Calculated properties

Crystal  Space group  Method  Result
MgGa2GeN4  I-42m  r2SCAN meta-GGA  conventional cell volume 184.4 Å³; number of formula units Z 2; volume per atom 11.53 Å³
Hf4PtZn  P4/mmm  r2SCAN meta-GGA  conventional cell volume (Z = 1) 116.3 Å³; volume per atom 19.39 Å³